Simulation summary

MnAlTe₄ in #10
functional: r2SCAN+rVV10
cell volume per atom: 26.8 Å³/atom

Na₃AmBr₆ in #146
functional: r2SCAN+rVV10
cell volume per atom: 30.7 Å³/atom